Computed values

According to r²SCAN+U, vanadium(III) oxide (P-1) (T/K = 600) has a frequency below which heat is carried in 100 nm grains (50%) of 125 cm-1 and a frequency below which heat is carried in 100 nm grains (90%) of 336 cm-1.